First-principles data

* a-Sn0.08As0.18Sb0.11Se0.63: r2SCAN+rVV10 (remark: a learned potential made the glass; its conductivities tend to be high) Cahill minimum lattice thermal conductivity at 300 K 0.26 W/(m K), glass-limit thermal conductivity from Cahill's formula for T ≫ ΘD 0.27 W/(m K), longitudinal acoustic (LA) sound velocity vLA 2.22 km/s, S-wave velocity 1.20 km/s
* MgGa2Se2S2 (space group R-3m, rhombohedral), Se vacancy (VSe): r2SCAN+rVV10 with HSE06 band edges (remark: further charges may be stable) emission linewidth at 300 K for electron capture by the +2 charge state 0.49 eV
* Sc3BO6 (space group Pnma): a fit to the RPA's screening (on r2SCAN's bands) range-separation parameter 1.46 Å⁻¹
* Cu(NO3)2 (space group P2_1/c, monoclinic): r2SCAN+U+rVV10 (remark: the magnetic order is undecided) largest site-resolved magnetic moment 0.66 μ_B, saturation magnetization 0.11 T, ferromagnetic stabilization energy relative to the lowest competing magnetic order 0.0 meV per magnetic atom
* BaMg2Ga2N4 (space group Cm, monoclinic), at a temperature of 300 K: r2SCAN meta-GGA median MFP of heat-carrying phonons 84 nm, median group velocity of heat-carrying phonons 3.4 km/s, median heat-carrier lifetime 22 ps
* NiCoTeO6 (space group P4_2nm, tetragonal): HSE06 hybrid DFT high-frequency relative permittivity 10.0, optical index n 3.16, birefringence magnitude 0.018, normal-incidence reflectance below the band gap 0.270, αe 16.2 Å³ per formula unit
* ordered CeCd0.5Zn0.5AsO (space group P-4m2, tetragonal): r2SCAN shifted to the HSE06 gap static index of refraction (electronic only) 2.91, high-frequency relative permittivity 8.49, n(589 nm) 3.44, double refraction at long wavelengths 0.022, optical anisotropy Δn (589 nm) 0.036, direct absorption edge (α = 1 μm⁻¹) 1.96 eV
* LaFeNi4 (space group P-6m2, hexagonal): r2SCAN meta-GGA saturation magnetization 0.58 T, spin polarisation at the Fermi level -49 %
* BaLa2CuS5 (space group I4/mcm): r2SCAN meta-GGA electric field gradient Vzz at Ba -3.16 ×10²¹ V/m², ηQ(Ba) 0.00, Ba quadrupolar coupling magnitude 18.0 MHz, highest ν_NQR(Ba) 9.01 MHz, electric field gradient Vzz at La -4.53 ×10²¹ V/m², ηQ(La) 0.41
* Sc2Pt2Ga (space group Immm, orthorhombic): r2SCAN meta-GGA per-atom electron population of the occupied Ga(4p) states 2.6, occupied Ga 4p band center relative to the Fermi level -3.31 eV
* Hf5Hg (space group P4/mmm, tetragonal): HSE06 hybrid DFT computed VBM–CBM gap 0.00 eV
* ThZr2Fe9 (space group R-3m, rhombohedral): r2SCAN meta-GGA mean formation energy of a set of vacancies 2.09 eV
* Rb2PbSi2O7 (space group C2/c, monoclinic): r2SCAN meta-GGA average volume of rubidium atoms by Bader partitioning 22.8 Å³, average volume of lead atoms by Bader partitioning 13.3 Å³, average volume of silicon atoms by Bader partitioning 2.9 Å³, average volume of oxygen atoms by Bader partitioning 15.5 Å³
* EuFe4Al8 (space group I4/mmm): r2SCAN meta-GGA 400–700 nm absorption cross section per volume of a sphere in water in the small-particle limit 14 μm²/μm³, 700–1350 nm absorption cross section per volume of a sphere in water in the small-particle limit 5.7 μm²/μm³
* Cd6SSeTe4 (space group P3m1, trigonal), neutral Cd vacancy (VCd) (site 6 of 6), 36-site supercell: DFT-LDA maximum spin magnetic moment on a single atom 0.000 μ_B
* K2PaTaO6 (space group P4mm): r2SCAN meta-GGA m* of holes parallel to the (001) plane 1.8 mₑ
* Sc2ZrPtO (space group P4/mmm, tetragonal): r2SCAN meta-GGA free-carrier plasma energy without interband screening 4.02 eV, smallest principal value of unscreened ħω_p 3.62 eV, lowest volume plasmon energy Ep 9.42 eV, solar absorptance of an opaque sample 46 %, light transmittance τv of a 10 nm layer 26 %, bandwidth of hyperbolic dispersion 0.00 eV
* TlBaNpS4 (space group I4mm, tetragonal): r2SCAN+rVV10 hull distance 151 meV/atom, crystal binding energy relative to isolated atoms 4.62 eV atom⁻¹, volumetric mass density 5.64 g/cm³, spin-orbit-corrected formation energy per atom -1.480 eV atom⁻¹
* Zr2Sn3S3Se7 (space group Cm, monoclinic), nanosheet, 1 monolayer: r2SCAN+D3(BJ) cleavage energy 0.29 J/m^2
* RbAcPdO3 (space group C2/m, monoclinic): r2SCAN shifted to the HSE06 gap n(589 nm) at 3° from c 2.00, refractive index nearly perpendicular to (100) at a wavelength of 589 nm 2.27, nb(589 nm) 2.40
* Eu2Tl3In (space group P3m1, trigonal): r2SCAN meta-GGA electronic density of states N(EF) with SO coupling 0.25 per eV per atom
* ordered BaAg2Sb1.5As0.5 (space group P-4m2, tetragonal): r2SCAN+rVV10 average volume of barium atoms by Bader partitioning 27.3 Å³, average volume of silver atoms by Bader partitioning 22.0 Å³, average volume of antimony atoms by Bader partitioning 30.2 Å³, average volume of arsenic atoms by Bader partitioning 25.7 Å³
* Sc3Pd4Ag (space group R-3m, rhombohedral): r2SCAN meta-GGA minimum Sc–Pd interatomic distance 2.65 Å, minimum Pd–Ag interatomic distance 2.88 Å
* ordered Hf0.25Ti0.75Sb0.5As0.5 (space group P3m1, trigonal): r2SCAN meta-GGA interband ε2 at 0.5 eV 52, interband ε2 at 0.75 eV 40, interband ε2 at 1 eV 33, interband ε2 at 1.25 eV 24, interband ε2 at 1.5 eV 20, interband ε2 at 2 eV 18
* Sc2Sn2O5 (space group P21/c): r2SCAN+rVV10 volumetric mass density 5.13 g/cm³, E_hull (compound itself excluded from the hull) 54 meV/atom, crystal binding energy relative to isolated atoms 6.06 eV atom⁻¹
* L21 TiRu2Ga: LDA (VWN) computed VBM–CBM gap 0.00 eV
* P-4m2 InGaAs2(100) [zincblende (110)] on I-42d CdGeAs2(110): r2SCAN+rVV10 with HSE06 band edges (remark: not checked against measurements) valence band step from CdGeAs2 to InGaAs2 0.04 eV, conduction band step from CdGeAs2 to InGaAs2 0.14 eV
* TlBa2PaO6 (space group C2/m): r2SCAN shifted to the HSE06 gap nb(589 nm) 2.12, refractive index nearly perpendicular to (100) at a wavelength of 589 nm 2.12, n(589 nm) at 4° from c 2.14
* MgSn (space group P4/mmm), (201) surface: r2SCAN meta-GGA E_vac − EF 3.74 eV
* Pd3Bi2Se2 (space group C2/m): r2SCAN + SOC (remark: The undoped crystal's own electrons and holes change the coefficient by 10 μV/K or more up to 10²¹ per cm³ at 300 K, up to 10²¹ at 600 K and up to 10²¹ at 900 K, and the second set's often at heavier doping and lower temperature too. Those values, of which some even have their sign reversed, hang on the overlap, and on giving electrons and holes the same relaxation time. r2SCAN can close a real gap. HSE06 gives these bands no gap) electrical conductivity per relaxation time σ/τ of the undoped material at 300 K 160 ×10¹⁸ per Ω m s, electrical conductivity per relaxation time σ/τ of the undoped material at 600 K 160 ×10¹⁸ per Ω m s, electrical conductivity per relaxation time σ/τ of the undoped material at 900 K 160 ×10¹⁸ per Ω m s
* YPdAs(100) surface (space group Pnma, orthorhombic), 13.9 Å thin film: r2SCAN meta-GGA surface energy per unit area 1.46 J/m^2
* ordered Cd0.5Zn0.5S (space group P3m1, trigonal), (0001) in-plane biaxial strain of +2%: PBE0@PBE computed lowest direct bandgap 3.163 eV